Computed values

We ran r2SCAN meta-GGA on Ta2V2CrMn (P4mm) and found that its unit cell volume is 84.25 Å³, its number of atoms in the cell is 6 and its volume per atom is 14.04 Å³.

We ran r2SCAN meta-GGA on Al3Cu3Zr2Hf (Amm2) and found that its unit cell volume is 294.3 Å³, its number of formula units Z is 2 and its volume per atom is 16.35 Å³.

When CoPd2Ni9 (P4/mmm) is calculated with EAM (force field), the unit cell volume (Z = 1) is 140.0 Å³.

When GeBi2S2Te2 (I-4m2) is calculated with r2SCAN+rVV10, the unit cell volume (14 atoms) is 411.7 Å³.

When GaLaSi (I41md) is calculated with r2SCAN meta-GGA, the unit cell volume is 269.5 Å³ and the number of atoms in the cell is 12.

When Pd2CoSe6 (C2/m) is calculated with r2SCAN+rVV10, the unit cell volume is 373.9 Å³ and the number of formula units Z is 2.

We ran DFT (PBEsol) on CoPtGeSi (Pm) and found that its unit cell volume is 109.7 Å³, its number of formula units Z is 2 and its volume per atom is 13.72 Å³.

When IrCs3O4 (I4/mmm) is calculated with r2SCAN meta-GGA, the unit cell volume is 366.1 Å³ and the number of formula units Z is 2.

When SmB5P (P4mm) is calculated with SevenNet-0 (machine-learned potential), the unit cell volume (Z = 1) is 81.11 Å³ and the volume per atom is 11.59 Å³.

When Hg2S2O7 (C2/c) is calculated with r2SCAN+rVV10, the unit cell volume is 654.3 Å³ and the number of formula units Z is 4.

When Co2Sb3 (R-3c) is calculated with PET-OMat-S (machine-learned potential), the unit cell volume (hexagonal axes, 30 atoms) is 584.6 Å³ and the volume per atom is 19.49 Å³.

When Pt2Sc2Li (Immm) is calculated with r2SCAN meta-GGA, the unit cell volume (10 atoms) is 176.8 Å³ and the volume per atom is 17.68 Å³.

We ran r2SCAN meta-GGA on Al3GaSc2 (Pmm2) and found that its unit cell volume is 107.8 Å³, its number of formula units Z is 1 and its volume per atom is 17.96 Å³.

We ran PET-OMAD-S (machine-learned potential) on CdCsBr2Cl (P4/mmm) and found that its unit cell volume (5 atoms) is 156.9 Å³ and its volume per atom is 31.38 Å³.

When ordered Zr0.5Ti0.5O2 (P-4m2) is calculated with r2SCAN meta-GGA, the unit cell volume is 63.51 Å³ and the number of atoms in the cell is 6.

We ran r2SCAN meta-GGA on double perovskite RuMgLa2O6 and found that its unit cell volume is 246.8 Å³, its number of formula units Z is 2 and its volume per atom is 12.34 Å³.

We ran r2SCAN+U on WFeMn2O6 (P1) and found that its unit cell volume is 114.0 Å³ and its number of formula units Z is 1.

We ran r2SCAN+D3(BJ) on C30H10F6N2O4S2 (P21/c) and found that its unit cell volume is 1172 Å³, its number of formula units Z is 2 and its volume per atom is 10.85 Å³.

We ran optB86b-vdW on Co5Ti (F-43m) (remark: doubtful) and found that its unit cell volume is 277.0 Å³ and its number of formula units Z is 4.

We ran r2SCAN+SOC on Al12AuPtSr2 (I4/mmm) and found that its unit cell volume (32 atoms) is 644.7 Å³.

We ran DFT (PBE) on CoMo2S4 (C2/m) and found that its unit cell volume (14 atoms) is 213.2 Å³.

We ran r2SCAN meta-GGA on PbHgSe2 (C2/m) and found that its unit cell volume (Z = 4) is 423.7 Å³.

When C15H16N2O3 (P-1) is calculated with r2SCAN+rVV10, the unit cell volume (72 atoms) is 652.3 Å³.

When Hf2Ir3Ni3 (Pmmm) is calculated with r2SCAN meta-GGA, the unit cell volume is 112.7 Å³ and the number of atoms in the cell is 8.